Calculated properties

With DFT-r2SCAN, we obtain for CuGeSiP3 (Cm) a Fermi-level DOS projected onto Cu 3d orbitals (per eV per Cu atom) of 0.030, a Fermi-level DOS projected onto Ge 4s orbitals (per eV per Ge atom) of 0.010, a Fermi-level DOS projected onto Ge 4p orbitals (per eV per Ge atom) of 0.011, a Fermi-level DOS projected onto Si 3p orbitals (per eV per Si atom) of 0.026 and a Fermi-level DOS projected onto P 3p orbitals (per eV per P atom) of 0.040. Calculations on a film of hexagonal Mg(10-10) on orthorhombic YGe3(001) with r2SCAN+rVV10 yield a W_sep of 1.51 J/m², a shortest film–substrate distance of 2.57 Å and a work function of the film minus that of the substrate of -0.386 eV. Calculations on CsGdS2 (R-3m) with r2SCAN+rVV10 yield a cesium 5p occupation number per atom of 6.0, a Cs 5p-band center vs. VBM (occupied states) of -7.92 eV, a gadolinium 5d occupation number per atom of 1.8, a gadolinium 4f occupation number per atom of 7.1, a Gd 4f-band center vs. VBM (occupied states) of -3.74 eV and a sulfur 3p occupation number per atom of 4.9. With r2SCAN+rVV10 with HSE06 band edges, we obtain for the PdSe2/HfS2 vdW heterojunction a conduction band offset ΔE_c (positive if lower in the bottom layer) of 1.08 eV. With r2SCAN+rVV10, we obtain for Tl3Er3ZrSe8 (R-3m) an effective mass of electrons of 0.79 mₑ. With DFT-HSE06, we obtain for Cs2TlTiBr6 (P-1) a calculated VBM–CBM gap of 2.54 eV. With r2SCAN with spin–orbit coupling, we obtain for Ba3Rh2RuO9 (R3m) a MCA constant of -1.59 MJ/m³, a MCA energy of -2.1 meV per magnetic atom and a spin part of the magnetisation of 0.11 T. With r2SCAN+rVV10, we obtain for ZrGeSeS3 (Cmc2_1) (temperature: 300 K) a size of cubic forces relative to harmonic forces in per cent for classical thermal motion of 16, a four-phonon scattering as a percentage of all scattering of heat-carrying phonons of 6 and a coherences' conductivity κ_C as a percentage of total lattice thermal conductivity of 1. With r2SCAN+rVV10, we obtain for super-Cmcm indium antimonide a hyperbolic bandwidth of 0.00 eV and an average interband ε₂ between 800 and 2500 nm of 36. With the study of adsorption in HSE06+D4 (starting from r2SCAN's structures), we obtain for the (100) surface of rock-salt HfN (Fm-3m) an energy of adsorption of hydrogen from D4-corrected HSE06 of -0.71 eV, an energy of adsorption of chlorine from D4-corrected HSE06 of -2.82 eV and a hydrogen adsorption energy minus chlorine adsorption energy using HSE06 with the D4 dispersion correction of 2.11 eV. Calculations on Nb4MoMn5 (P4/mmm) with DFT-r2SCAN yield an unscreened Drude plasma energy of 4.13 eV, a minimum Drude plasma frequency over polarization directions of 3.08 eV, a lowest plasmon excitation energy of 11.09 eV, a solar absorptance of an opaque sample of 39 %, a T_vis of a 10 nm film of 12 % and a hyperbolic bandwidth of 0.00 eV. With r2SCAN+rVV10 with HSE06 band edges, we obtain for Fm-3m ErSb(100) on P42/mnm SnO2(100) (remark: this method failed a lab check: a barrier's change between two metals on one substrate; 4f levels left out) a Schottky barrier to the conduction band of -0.547 eV and a Schottky barrier to the valence band of 3.40 eV. With DFT (LDA), we obtain for TaAg8 (I4/mmm) a mean atomic volume of 16.3 Å³/atom. Calculations on V(OH)Cl (R3m) with r2SCAN+U+rVV10 yield a chlorine 3p occupation number per atom of 5.5 and a Cl 3p-band center vs. VBM (occupied states) of -4.62 eV. With r2SCAN+rVV10 with HSE06 band edges, we obtain for hexagonal BeO(10-10) covered by cubic KCl(100) a valence band offset ΔE_v (positive if lower in the substrate) of 0.153 eV and a conduction band offset ΔE_c (positive if lower in the substrate) of -2.85 eV. Calculations on CaPdO3 (Imma) with DFT-r2SCAN yield a palladium 4d occupation number per atom of 7.9, a Pd 4d-band center vs. VBM (occupied states) of -4.02 eV, an oxygen 2p occupation number per atom of 5.0 and an O 2p-band center vs. VBM (occupied states) of -2.79 eV. With DFT-r2SCAN, we obtain for Pb3Si4 (R-3m) a density of states N(E) averaged over approximately E_F ± 0.4 eV of 0.112 states/eV per atom. Calculations on interstitial Ge diffusion in gallium arsenide (zinc-blende, neutral) with RPA+ on HSE06's orbitals yield a migration energy E_m for 3D transport of 0.82 eV. Calculations on Ta2FeNiSn2 (I-42d) with DFT-r2SCAN yield a tantalum 5d occupation number per atom of 4.0, a Ta 5d-band center vs. VBM (occupied states) of -2.08 eV, an iron 3d occupation number per atom of 7.0, a Fe 3d-band center vs. VBM (occupied states) of -1.28 eV, a nickel 3d occupation number per atom of 8.8 and a Ni 3d-band center vs. VBM (occupied states) of -2.51 eV. Calculations on LiVRuSi (F-43m) (at the lattice parameters of LiTaRuSi) with SG4 yield a VRH shear modulus G of 76.81 GPa, a VRH-averaged elastic modulus E of 190.9 GPa, a C11 of 188.8 GPa, a C12 of 90.97 GPa and a C44 of 104.0 GPa. With r2SCAN+rVV10, we obtain for Ca3Pa2PuAs6 (C2/m) a size of the spin moment per protactinium atom with spin-orbit interaction included of 0.27 μ_B, a size of the spin moment per plutonium atom with spin-orbit interaction included of 4.61 μ_B and a net spin magnetic moment including spin–orbit interaction of 5.59 μB per formula unit. With r2SCAN with HSE06 band edges, we obtain for the point defect O_N in low-pressure magnesium boron nitride (2c site (1/3, 2/3, 0.25)) a donor ionization energy (0/1+) of 0.07 eV. Calculations on NiGe(001) contact to Ge(001) with tin substituted for germanium at the interface (1.03×10¹⁴ cm⁻²) with DFT-HSE06 (remark: the Fermi level reaches a band edge; a coarse k-mesh; an idealized interface; the same calculation in r2SCAN failed its lab check) yield an electron Schottky barrier height shift, doped minus undoped of 0.00 eV. With DFT-r2SCAN, we obtain for CoRhCuGe (F-43m) a Néel temperature of 189 K, a mean-field ordering temperature of 262 K, a Weiss temperature θ_W of -446 K and a magnon bandwidth W of 155 meV.